Compound & Symmetry & System & Theory & κph [W m-1 K-1] & Isotopically pure lattice thermal conductivity [W m-1 K-1] & Lattice thermal conductivity at a grain size of 100 nm [W m-1 K-1] & Lattice component of thermal diffusivity [mm²/s] & Volumetric heat capacity at constant volume [MJ/(m³ K)] & Heat-capacity-weighted relative anharmonic linewidth (% of phonon frequency) \\
\hline
Ca4SiN4 & P21/c & at 600 K & r²SCAN & 2.0 & 2.1 & 1.8 & 0.79 & 2.59 & 4.1 \\